Calculated properties

cubic Al4 Co8 Fe1 Zr3(110) surface in #221; r2SCAN; surface energy 2.23 J/m2
tetragonal Co1 Ni5 Rh2 in #139; r2SCAN; volume 11.6 Å³/atom
orthorhombic O1 Pt1 Zr3 in #63; r2SCAN; mean Bader basin volume (Zr) 15.5 Å³; mean Bader basin volume (Pt) 28.1 Å³; mean Bader basin volume (O) 10.9 Å³
Cd7ZnTe8 in F-43m, neutral Cd vacancy, site 4a at 0 0 0, Cd-rich; r2SCAN+rVV10; formation energy 2.67 eV